DFT results

Cs2Rb2KCuAs2 (#166), lattice parameters set to Cs2Rb2KCuSb2 values; HSE; mean nearest-neighbor separation: 3.276 Å; mean first-shell distance at the As site: 2.402 Å
LaPtSi (#109), under biaxial strain of -1.5% in the (001) plane, other dimensions fixed; r²SCAN; mean nearest-neighbor separation: 2.676 Å; d_min(La–first shell): 3.173 Å; distance from lanthanum to the furthest atom in its first coordination sphere: 3.248 Å
Zn3InAlSe6 (#146), under biaxial strain of +3% in the (0001) plane, other dimensions fixed; HSE; mean nearest-neighbor separation: 2.454 Å; d_min(Zn–first shell): 2.423 Å; distance from zinc to the furthest atom in its first coordination sphere: 2.605 Å
spinel zinc gallate (#227), uniaxial [111] strain of -1.5%, laterally clamped; r²SCAN; mean nearest-neighbor separation: 1.963 Å; d_min(Ga–first shell): 1.979 Å; distance from gallium to the furthest atom in its first coordination sphere: 1.986 Å
Ca3AlO (#221), -1% strain applied along the [110] axis; r²SCAN; mean nearest-neighbor separation: 2.600 Å
(110) MnRh2Ga surface (#225), slab thickness = 8.4 Å; r²SCAN; mean nearest-neighbor separation: 2.567 Å; height difference between the highest and lowest nuclei in the film: 6.545 Å; smallest interatomic separation: 2.522 Å
triniobium aluminide (#123), +3% shear, axes [110] and [001]; r²SCAN; mean nearest-neighbor separation: 2.797 Å; d_min(Nb–first shell): 2.796 Å; distance from niobium to the furthest atom in its first coordination sphere: 3.394 Å
ZrNb2ReS8 (P3m1), +2.25% shear strain between [1-100] and [11-20]; r2SCAN+D3(BJ); mean nearest-neighbor separation: 2.467 Å; d_min(Zr–first shell): 2.515 Å; distance from zirconium to the furthest atom in its first coordination sphere: 2.539 Å
lanthanum phosphate (#88), lattice parameters set to LaAsO4 values; r²SCAN; mean nearest-neighbor separation: 1.730 Å; P-site bond length averaged over the 4 nearest neighbours: 1.559 Å
(101) Mg2Pt surface (#140), slab thickness = 6.3 Å; r²SCAN; mean nearest-neighbor separation: 2.611 Å; height difference between the highest and lowest nuclei in the film: 4.709 Å; smallest interatomic separation: 2.566 Å
Ca2PtAuN (#123), lattice parameters set to Ca2NiAuN values; r²SCAN; mean nearest-neighbor separation: 2.330 Å; Pt-site bond length averaged over the 2 nearest neighbours: 1.790 Å
gadolinium tantalate (#13), +3% shear, axes [010] and [100]; GGA-PBEsol; mean nearest-neighbor separation: 1.981 Å; d_min(Gd–first shell): 2.305 Å; distance from gadolinium to the furthest atom in its first coordination sphere: 2.536 Å